DFT results

When TiZr4Zn3 (P4/mmm) is calculated with DFT-PBEsol, the frequency of the lowest Γ-point optical mode (negative values denote imaginary frequencies) is 69.90 1/cm, the ρ_ab (phonon-limited, 300 K) is 58.39 μΩ·cm, the phonon-limited resistivity along the c axis at room temperature is 127.9 μΩ·cm, the EPC constant λ is 0.821 and the electron mean free path at room temperature is 3.462 nm. When orthorhombic SrRuO3(010)/orthorhombic FeP2(101) is calculated with r2SCAN+rVV10, the d_min (film–substrate) is 1.68 Å and the interface dipole Δ is 0.18 eV. When Pt2IrSe6 (C2/m) is calculated with r2SCAN+rVV10, the elastic modulus c11 is 65.5 GPa, the elastic modulus c12 is 36.0 GPa, the elastic modulus c13 is 57.5 GPa, the elastic modulus c22 is 142 GPa, the elastic modulus c23 is 46.1 GPa and the elastic modulus c33 is 66.5 GPa. We ran r2SCAN+U on Bi2ZnFeO6 (R3) and found that its shear modulus is 46.8 GPa, its Young's modulus (Y) is 124 GPa, its ν is 0.32, its ρ_calc is 8.31 g cm⁻³, its incompressibility K is 112 GPa and its universal anisotropic index is 0.64. We ran DFT-HSE06 on the V_Ga–H_i center in β-gallium(III) oxide (remark: v_Ga–H_i can rearrange into a lower defect; v_Ga can rearrange into a lower defect) and found that its complex binding energy for Fermi level at the conduction band minimum (isolated defects minus complex) is 2.30 eV and its complex binding energy for neutral pair from neutral constituents (isolated defects minus complex) is 4.12 eV. We ran DFT-r2SCAN on Sr2SnS3F2 (Pnma) (at 300 K) and found that its κ_lat is 2.1 W/m-K, its κ_lat without phonon-isotope scattering is 2.1 W/m-K, its lattice thermal conductivity at a crystallite size of 100 nm is 1.6 W/m-K, its phononic thermal diffusivity is 1.2 mm²/s, its ρc_v is 1.81 MJ/(m³ K) and its anharmonic phonon line width in % of frequency (heat-capacity-weighted average) is 2.4. We ran r2SCAN+rVV10 on In4Sb3P (Pmm2) and found that its N_5s(E_F) of In in states/(eV·In atom) is 0.00, its N_5p(E_F) of In in states/(eV·In atom) is 0.00, its N_5s(E_F) of Sb in states/(eV·Sb atom) is 0.00, its N_5p(E_F) of Sb in states/(eV·Sb atom) is 0.003 and its N_3p(E_F) of P in states/(eV·P atom) is 0.001. We ran DFT (LDA) on NbS2 (R3m) and found that its density of states within about 0.2 eV of the Fermi energy is 0.690 states/eV per atom. When Ba3In2WO9 (Immm) is calculated with DFT-r2SCAN (remark: without LO-TO splitting), the top zone-centre optical mode is 833 1/cm. We ran r2SCAN+rVV10 on rock salt yttrium bismuthide and found that its average volume per atom is 31.1 Å3/atom. We ran DFT-r2SCAN on the (20-3) face of Ti3W (P21/m) (terminated by Ti (out of Ti3W) over Ti2W (out of Ti3W) and Ti3W) and found that its change in distance of the outermost Ti atoms from the slab midplane on relaxation is -0.20 Å. We ran r2SCAN+U on neptunium trioxide (I4/mcm) and found that its enthalpy of formation is -2.85 eV atom⁻¹. We ran HISS on the (100) surface of RaBe2P2 (I4/mmm) (9.4 Å film) and found that its surface ionization potential is 4.35 eV. We ran DFT-r2SCAN on CaZnHf2N4 (Cmcm) and found that its elastic modulus c44 is 91.8 GPa, its elastic modulus c55 is 105 GPa and its elastic modulus c66 is 84.7 GPa. When the (0001) face of palmierite-type strontium orthovanadate (terminated by Sr over 3 O) is calculated with DFT-r2SCAN, the direction-averaged surface stress (tensile positive) is 0.0 N/m. We ran DFT-r2SCAN on Na2AgNpO6 (C2/m) and found that its energy above hull (E_hull) is 65 meV/atom, its cohesive energy (E_coh) is 4.49 eV atom⁻¹, its ρ_calc is 5.80 g cm⁻³ and its ΔE_f with SOC is -1.885 eV atom⁻¹. We ran DFT-r2SCAN on CaRh3Zn2 (P6/mmm) and found that its unscreened plasma frequency is 3.78 eV, its rms electron group velocity at E_F is 3.33 ×10⁵ m/s, its resistivity–mean free path product (ρλ) is 13.8 ×10⁻¹⁶ Ω m², its lowest Drude plasma frequency is 3.66 eV, its max. plasma freq. is 4.01 eV and its figure of merit ρλ along the optimal transport axis is 13.3 ×10⁻¹⁶ Ω m². When CdInBiSe (R3m) is calculated with SCAN, the density of states within about 0.2 eV of the Fermi energy is 0.057 states/eV per atom. We ran DFT-HSE06 on MoGa2Al (I4/mmm) (remark: without LO-TO splitting) and found that its top zone-centre optical mode is 325 1/cm. We ran r2SCAN+rVV10 on C14H13N3O8 (P-1) and found that its density-of-states mass of conduction electrons is 9.2 m_0, its conduction band effective density of states N_c at room temperature is 7e+20 cm⁻³, its energy distance from the lowest conduction band to the next is 0.00 eV, its effective hole mass is 5.0 m_0, its DOS effective mass m*_DOS (holes) is 4.7 m_0 and its effective valence band density of states (300 K) is 2.5e+20 cm⁻³. When p-type carriers in ilmenite-type zinc metatitanate (R-3) is calculated with r2SCAN + spin-orbit coupling, the Seebeck coefficient α for a doping density of 1e+18/cm³ at room temperature is 743 μV/K, the Seebeck coefficient α for a doping density of 1e+19/cm³ at room temperature is 545 μV/K, the Seebeck coefficient α for a doping density of 1e+20/cm³ at room temperature is 350 μV/K and the Seebeck coefficient α for a doping density of 1e+21/cm³ at room temperature is 172 μV/K. When Be3ZnSe4 (P-43m) (at 2.5 GPa) is calculated with GFN1-xTB (tight binding), the frequency of the lowest Γ-point optical mode (negative values denote imaginary frequencies) is 112.0 1/cm. When MnPb2 (I4/mcm) (on the lattice of MnSn2) is calculated with DFT-r2SCAN, the magnetic moment is 1.20 Bohr magnetons per atom. We ran DFT (LDA) on galena (lead(II) sulfide) and found that its v_L is 3.69 km s⁻¹, its S-wave velocity V_S is 2.04 km s⁻¹ and its Debye temp. is 220 K. In the lab, it shows a longitudinal speed of sound of 3460 m/s (NaCl type), a transverse speed of sound of 1900 m/s (300 K, ultrasonic pulse-echo) and a Debye temperature of 225 K (NaCl type, calorimetric). When Mg2Rh (I4/mmm) is calculated with DFT-r2SCAN, the T_c (μ* = 0.10) is 0.00 K and the T_c (μ* = 0.16) is 0.00 K. We ran r2SCAN+rVV10 on full-Heusler Sr2AuBi and found that its calculated energy gap is 0.62 eV. When Sr5PtIn2 (Pbam) is calculated with DFT-r2SCAN, the unscreened plasma frequency is 2.08 eV, the rms electron group velocity at E_F is 3.70 ×10⁵ m/s, the resistivity–mean free path product (ρλ) is 48.5 ×10⁻¹⁶ Ω m², the lowest Drude plasma frequency is 1.38 eV, the max. plasma freq. is 3.02 eV and the figure of merit ρλ along the optimal transport axis is 27.5 ×10⁻¹⁶ Ω m². When ZrPd3 (I4/mmm) is calculated with EAM (force field) (remark: without LO-TO splitting), the top zone-centre optical mode is 213 1/cm. When Ba2CaBi2 (Cmc21) is calculated with r2SCAN+rVV10, the average Bader volume of Ba is 33.5 Å^3, the average Bader volume of Ca is 17.1 Å^3 and the average Bader volume of Bi is 66.3 Å^3. When Ni2TiIn (Fm-3m) is calculated with rev-vdW-DF2, the spin moment of nickel is 0.00 μ_B and the spin moment of titanium is 0.00 μ_B. We ran PET-OMat-S (machine-learned potential) on CsCdP (P63/mmc) and found that its frequency of the lowest Γ-point optical mode (negative values denote imaginary frequencies) is 39.43 1/cm. We ran DFT-r2SCAN on LaAgSi2 (Cmcm) and found that its ρλ product along the least favorable axis is 27.4 ×10⁻¹⁶ Ω m².